r2SCAN+rVV10 run on Hg1 Pb1 Se2 [#160] (remark: without LO-TO splitting) finished: top zone-centre optical mode = 172 cm-1
SevenNet-l3i5 (machine-learned potential) run on Ce2 Co2 Ge1 H2 Ti1 [#99] (remark: without LO-TO splitting) finished: top zone-centre optical mode = 824 cm-1
DFT (r2SCAN) run on KNaZnP2O7 [P21/c] (remark: without LO-TO splitting) finished: top zone-centre optical mode = 1212 cm-1
DFT (PBEsol) run on Br2 Cl4 Na2 Te1 [#139] (remark: without LO-TO splitting) finished: top zone-centre optical mode = 292 cm-1
hybrid DFT (HSE06) run on Mo1 Nb2 Ta1 W2 [#65] (remark: without LO-TO splitting) finished: top zone-centre optical mode = 236 cm-1
r2SCANh run on KTbO2 [R-3m] (remark: without LO-TO splitting) finished: top zone-centre optical mode = 486 cm-1
hybrid DFT (HSE06) run on ordered VW₀.₅Mo₀.₅ [#225] (remark: without LO-TO splitting) finished: top zone-centre optical mode = 301 cm-1
DFT (r2SCAN) run on ordered Rb₀.₅Cs₀.₂₅K₀.₂₅AgS [#12] (remark: without LO-TO splitting) finished: top zone-centre optical mode = 272 cm-1